{"formula": "Pt₆Cu₅Sn", "sg": "Immm, #71", "xc": "r2SCAN", "energy above hull [meV/atom]": 1, "cohesive energy [eV/atom]": 5.00, "states at Fermi level [per eV per atom]": 0.40, "unenhanced Sommerfeld coefficient [mJ/(mol K²)]": 11.3, "density [g/cm³]": 15.77, "formation energy with spin-orbit coupling [eV/atom]": -0.236}
{"formula": "Sc₄BiP₂", "sg": "Cmcm, #63", "xc": "r2SCAN", "energy above hull [meV/atom]": 9, "cohesive energy [eV/atom]": 4.86, "states at Fermi level [per eV per atom]": 0.60, "unenhanced Sommerfeld coefficient [mJ/(mol K²)]": 9.80, "density [g/cm³]": 4.90, "formation energy with spin-orbit coupling [eV/atom]": -1.255}
{"formula": "Zn₂Al₅", "sg": "C2/c, #15", "xc": "r2SCAN", "energy above hull [meV/atom]": 81, "cohesive energy [eV/atom]": 2.91, "states at Fermi level [per eV per atom]": 0.36, "unenhanced Sommerfeld coefficient [mJ/(mol K²)]": 5.95, "density [g/cm³]": 3.95}
{"formula": "Ti₃Pd₁₂Ag", "sg": "P4/mmm, #123", "xc": "r2SCAN", "energy above hull [meV/atom]": 0.0, "cohesive energy [eV/atom]": 4.66, "states at Fermi level [per eV per atom]": 0.42, "unenhanced Sommerfeld coefficient [mJ/(mol K²)]": 16.0, "density [g/cm³]": 10.6}